First-principles data

HfZr₂C₂N (P3m1) | PET-OMAD-S (machine-learned potential) | elastic constant C44 179.5 GPa | Poisson's ratio (Hill average) 0.219 | longitudinal speed of sound in a polycrystal 7.003 km/s | transverse speed of sound in a polycrystal 4.199 km/s | elastic Debye temperature 599.7 K
boron nitride (BN) (Fmm2), +1.2% axial strain in the [100] direction | rev-vdW-DF2 | hole mass (harmonic mean over directions) 0.932 m_e | energy relative to the unstrained cell 3.220 meV/atom | uniaxial stress, positive in tension 9.745 GPa
Li2AgCl3 (P-3m1) | r²SCAN | share of the other modes' expansion at 300 K that stiffening modes cancel, by r2SCAN 1 %
CdFe₂F₆ (C2/m) | GGA-PBE | net magnetic moment 0.00 μB per atom
NaCl (P63/mmc) | GGA-PBE | bulk modulus 19 GPa [measured: NaCl (Fm-3m): bulk modulus = 24 GPa (300 K)]
Pt₂CuAl (P3m1) | GGA-PBE | calculated band gap 0.00 eV
CsCa(N₃)Cl₂ (Pnma) | r²SCAN | highest vibration at Γ, without the longitudinal shift 2202 cm⁻¹ | strongest Raman line between 120 and 400 cm⁻¹ 252 cm⁻¹ | scattering efficiency of the strongest Raman line between 120 and 400 cm⁻¹ 72.9 10⁻⁹ per cm and steradian | scattering efficiency of all the Raman lines between 120 and 400 cm⁻¹, longitudinal ones aside 149.9 10⁻⁹ per cm and steradian | share of the strongest Raman line between 120 and 400 cm⁻¹ in the spectrum's area 20 %
arsenopyrite-type RuSbS, uniaxial strain ∥ [010]: +1.5%, transverse dimensions constant | PET-MAD-S 1.6 (machine-learned potential) | energy relative to the unstrained cell 3.716 meV/atom | uniaxial stress, positive in tension 4.133 GPa
GaTaSe₄ (P2/m), uniaxial strain ∥ [001]: +3%, transverse dimensions constant | PBE+D3(BJ) | mean distance to the nearest neighbour 2.562 Å | shortest distance from Ta to its first shell of neighbours 2.579 Å | longest distance from Ta to its first shell of neighbours 2.623 Å
tin(II) iodide (SnI₂) (Pnma) | r²SCAN | electronic permittivity 6.66
BeCdSSe (P3m1), (0001)-plane biaxial strain: -2.25%, cell clamped out of plane | optB86b-vdW | mean electron effective mass 0.15 electron masses
HgSbO₃ (P3̄1m) | r²SCAN | net magnetic moment 0.00 μB per atom
Sr₂MnTcO₆ (I4/m) | r2SCAN+U | volume 12.1 Å³ per atom
K₂TcO₄ (I4/mmm), double counting: following, kelvin: 600 | PBEsol+DMFT at 600 K | magnetic ions' share of the states at the poorer edge of the gap by DMFT, taken as 0 if there is no gap or a wide band sets it 0.0 %
LiBaBi (P6₃/mmc) | PET-OMAD-S (machine-learned potential) | bulk modulus 27 GPa
Ce₂NiAs₂ (P6₃/mmc) | r²SCAN | density 7.10 g/cm³ | energy above competing phases 33 meV/atom | cohesive energy 5.04 eV/atom | states at Fermi level 0.67 per eV per atom
Ni3CuIn2 (P-6m2), on the lattice of Ni3AgIn2 | r²SCAN | density of states within about 0.2 eV of the Fermi level 0.569 states/eV per atom | Drude plasma energy (mean over directions) 4.088 eV | Drude plasma energy (in the basal plane) 3.701 eV | Drude plasma energy (along c) 4.769 eV | resistivity times mean free path, ρλ (mean over directions) 13.54 10⁻¹⁶ Ω m² | resistivity times mean free path, ρλ (in the basal plane) 15.41 10⁻¹⁶ Ω m²
Tl2BiSbS4 (Cm) | r²SCAN | net magnetic moment 0.00 μB per atom
magnesium bismuthate (Bi₂MgO₆) (P3̄1m), ISPIN = 1 | r2SCANh | volume 12.7 Å³ per atom
LaAuGe (P6₃mc), biaxial ε∥ = -0.75%, (0001) plane | DFT-LDA | energy relative to the unstrained cell 1.263 meV/atom | mean in-plane stress, positive in tension -1.272 GPa
Ti₃InB (Pm3̄m) | phonons alone in PBEsol, at 300 K | mean free path of electrons at 300 K 3.1 nm
EuIrGe (I4₁md) | r²SCAN | largest atomic moment 6.70 μB | magnetisation 0.00 T | size of the spin polarisation at Fermi level 0.0 % | lead of parallel spins over the best other order -9 meV per magnetic atom
BaMg5Sb4 (R3m) | HSEsol | calculated least direct gap 1.01 eV | density 4.07 g/cm³ | energy above competing phases 36 meV/atom
cubic tetranickel nitride | GGA-PBEsol | density 8.34 g/cm³ | states at Fermi level 1.51 per eV per atom
Rb₂CoO₃ (Cmcm) | r2SCAN+U | net magnetic moment 0.00 μB per atom
Tl₃SbS₄ (I4̄3m) | r2SCAN+rVV10 | density 6.36 g/cm³ | energy above competing phases 27 meV/atom | cohesive energy 3.13 eV/atom [measured: Tl3SbS4 (P1): density = 6.45 g/cm³ (X-ray density, X-ray diffraction)]
HfVTe₄ (P2/m), 2D sheet, N = 2 layers | DFT-LDA | density of states within about 0.2 eV of the Fermi level 0.591 states/eV per atom | spin polarisation near the Fermi level 62.95 % | largest spin moment on one atom 1.277 μB
LiSiPS (Pnma) | a learned potential, which relaxed it where DFT didn't | volume, as a learned potential alone relaxes it 19.14 Å³ per atom | formation energy, as a learned potential alone relaxes it -0.793 eV per atom | energy above rivals, as a learned potential alone relaxes it 60 meV per atom
potassium hexachlorotungstate(IV) (K₂WCl₆) (C2/m) | r2SCAN+U | formation energy -1.63 eV per atom [measured: K2WCl6 (Fm-3m): formation enthalpy = -1.589 eV/atom (single crystal, 298 K)]
Hf₂TiMoSi₄ (Pmm2) | GGA-PBEsol | calculated band gap 0.00 eV
LaRuSi (P6₃/mmc) | PET-OMAD-S (machine-learned potential) | formation energy -0.61 eV per atom
TiAuAl (P6₃/mmc) | r2SCAN+rVV10, for the best-conducting or the mean polarisation | energy of the lowest plasmon for the best-conducting or the mean polarisation 15.02 eV